Calculated properties

Compound	Space group	Functional	RPA underestimation of the cohesive energy [eV per atom]
SrMg2Sb2	P-3m1	derived from diffusion Monte Carlo on cohesion (with LDA's fixed nodes) and from the RPA on formation and cohesion (on r2SCAN's orbitals)	0.02